Calculated properties

Cs2AgCaF6 in P4/mmm by DFT-r2SCAN -> volume of the conventional unit cell (10 atoms) 179.5 Å³
As2Se3 (arsenic(III) selenide) in C2/m by RPBE+D3 -> cell volume 495.5 Å³, number of formula units Z 4
GaBN2 in P3m1 by PET-OMat-S (machine-learned potential) -> cell volume V (4 atoms) 35.22 Å³
Co3NiSi8 in Pm-3m by GFN1-xTB (tight binding) -> unit cell volume (Z = 1) 166.6 Å³
BaHfAs2O8 in C2/m by DFT-HSE06 -> unit cell volume (Z = 2) 388.4 Å³
AlBP2 in P3m1 by PBEsol+D3(BJ) -> unit cell volume 61.73 Å³, number of formula units Z 1
LiInSeTe in I212121 by MACE-MPA-0 (machine-learned potential) -> unit cell volume 481.8 Å³, number of formula units Z 4
magnesium metasilicate post-perovskite in Cmcm by rigid-ion Morse (force field) -> unit cell volume 173.9 Å³, number of atoms in the cell 20
MgHg2Cd2Te5 in Cm by DFT-r2SCAN -> cell volume 700.8 Å³, number of formula units Z 2, volume per atom 35.04 Å³
Zn7Al2O14H14Br6F4 in P-1 by r2SCAN+rVV10 -> unit cell volume 595.0 Å³, number of formula units Z 1, volume per atom 12.66 Å³
MnGeBO5 in P2_1/m by r2SCAN+U -> unit cell volume (32 atoms) 304.6 Å³
α-iron by DFT-PBEsol -> conventional cell volume (2 atoms) 21.59 Å³
Ca8La8Co7PdNb8O48 in P1 by r2SCAN+U -> unit cell volume 1001 Å³, number of formula units Z 1
Fe3Co4Ni2Ge3 in P-3m1 by DFT-PBE -> volume of the conventional unit cell (12 atoms) 142.1 Å³, volume per atom 11.85 Å³
Ba3La4O9 in R3 by DFT-r2SCAN -> volume of the conventional unit cell (hexagonal axes) 947.1 Å³, number of formula units Z 3
IrPS in Pmn2_1 by DFT (LDA) -> unit cell volume 91.69 Å³, number of atoms in the cell 6
YMg6Zn2 in P4/mmm by DFT-r2SCAN -> volume of the unit cell (Z = 1) 194.4 Å³
TiZrN2 in P4/mmm by DFT-r2SCAN -> unit cell volume 43.69 Å³, number of formula units Z 1
B2O3 (boric oxide) in P-4n2 by DFT-HSE06 -> unit cell volume 261.6 Å³, number of formula units Z 4, volume per atom 13.08 Å³
LaLuNb2O8 in Cm by rMS-RPBEl -> conventional cell volume (Z = 2) 330.9 Å³
ScPdSn in F-43m by MACE-MPA-0 (machine-learned potential) -> cell volume 268.0 Å³, number of atoms in the cell 12, volume per atom 22.33 Å³
Sr2Pt3Zn in R-3m by DFT-PBEsol -> cell volume (hexagonal axes) 347.7 Å³, number of formula units Z 3
LuBi2Se4Cl in C2/m by r2SCAN+D3 -> unit-cell volume (16 atoms) 439.8 Å³
LiPN2 in I-42d by DFT-r2SCAN -> unit cell volume 148.6 Å³, number of formula units Z 4, volume per atom 9.290 Å³
scheelite-type neodymium(III) arsenate by PET-OMat-S (machine-learned potential) -> volume of the unit cell 313.9 Å³, number of atoms in the cell 24
K (potassium metal) in Fm-3m by DFT-r2SCAN -> unit cell volume 307.4 Å³, number of atoms in the cell 4
tetragonal BiOI in P4/nmm by rev-vdW-DF2 -> conventional cell volume (Z = 2) 148.9 Å³
Y2Ni3IrAs4 in P-4m2 by DFT-r2SCAN -> volume of the conventional unit cell (Z = 1) 163.8 Å³
YFeBC in P4mm by DFT-PBEsol -> cell volume V 95.17 Å³, number of formula units Z 2, volume per atom 11.90 Å³
TaVN2 in Imm2 by DFT-PBEsol -> conventional cell volume 76.82 Å³, number of formula units Z 2
TiMo3S8 in P-6m2 by rVV10 -> cell volume V (Z = 1) 225.4 Å³
CoNi2OsRhPt4 in I4mm by DFT-r2SCAN -> unit cell volume 244.3 Å³, number of atoms in the cell 18, volume per atom 13.57 Å³